[r²SCAN] Pu₃AsO₃ (R3̄): E above hull = 69 meV atom⁻¹, atomization energy per atom = 5.80 eV atom⁻¹, density of states at the Fermi level = 0.47 per eV per atom, band-structure Sommerfeld coefficient γ_band = 7.84 mJ/(mol K²), ρ = 10.25 g cm⁻³, energy of formation including the spin-orbit interaction = -2.766 eV atom⁻¹
[r²SCAN] Ta₅Cu (Cmmm): E above hull = 110 meV atom⁻¹, atomization energy per atom = 7.18 eV atom⁻¹, density of states at the Fermi level = 1.02 per eV per atom, band-structure Sommerfeld coefficient γ_band = 14.46 mJ/(mol K²), ρ = 15.74 g cm⁻³, energy of formation including the spin-orbit interaction = 0.103 eV atom⁻¹
[r²SCAN] Ca₂Ir₄ZnP₃ (P4̄m2): E above hull = 58 meV atom⁻¹, atomization energy per atom = 5.28 eV atom⁻¹, density of states at the Fermi level = 0.28 per eV per atom, band-structure Sommerfeld coefficient γ_band = 6.6 mJ/(mol K²), ρ = 10.29 g cm⁻³, energy of formation including the spin-orbit interaction = -0.831 eV atom⁻¹
[r²SCAN] ordered W₅Ge₀.₅Si₂.₅ (I422): E above hull = 68 meV atom⁻¹, atomization energy per atom = 6.76 eV atom⁻¹, density of states at the Fermi level = 0.46 per eV per atom, band-structure Sommerfeld coefficient γ_band = 8.64 mJ/(mol K²), ρ = 14.75 g cm⁻³, energy of formation including the spin-orbit interaction = -0.056 eV atom⁻¹